Simulation summary

rhombohedral Zr₂MoAl₃ in R3̄m | r²SCAN | ratio of absorption cross-section to particle volume for a small sphere suspended in water at wavelengths of 400 to 700 nm 15 μm²/μm³ | ratio of absorption cross-section to particle volume for a small sphere suspended in water at wavelengths of 700 to 1350 nm 5.2 μm²/μm³
trigonal MnVAsO₆ in P3̄1c | r²SCAN+U | cell volume per atom 10.5 Å3/atom
Ba2LaTaO6 in C2/m, K on Ba's site | r²SCAN with HSE06 band edges | ZPL (e⁻ capture at q = 0) 4.19 eV | reorganisation energy λ for electron capture by a centre of charge 0 1.40 eV | ⟨ħω⟩ (e⁻ capture, initial q = 0) 52 meV | lower bound to the Huang-Rhys S factor for electron capture at a centre in charge state 0 26.9 | classical ΔEb for nonradiative electron capture at charge 0 1.39 eV | peak emission energy Eem for electron capture at charge 0 (if radiative) 2.79 eV
orthorhombic ZrFe₆Ge₆ in Immm | r²SCAN | 4p-projected electron count per Ge site in the occupied bands 3.0 | band center ε_4p − EF of occupied Ge states -4.16 eV
orthorhombic Ba₅Bi₂AsO in Cmc2₁ | r²SCAN+rVV10 | g(EF) 0.25 per eV per atom
Ni8Sn in I4/mmm | r²SCAN | NN Ni–Ni separation 2.41 angstrom | nearest-neighbour bond length d(Ni–Sn) 2.58 angstrom
cubic CoPd₃Si₈ in Pm3̄m, (100) slab, ISPIN = 1 | PBEsol | E_surf 1.18 J/m^2
monoclinic LaBi₃S₆ in P2₁/m, neutral vacancy on the La sublattice (V_La), La-rich regime | r²SCAN+rVV10 | formation energy of the unrelaxed defect 10.09 eV